Computed values

crystal  symmetry  functional  nearest neighbours (B–C) [Å]  nearest neighbours (Sc–B) [Å]  nearest neighbours (Pa–C) [Å]
ScPa2B6C3  P6/mmm  DFT (r2SCAN)  1.50  2.47  2.56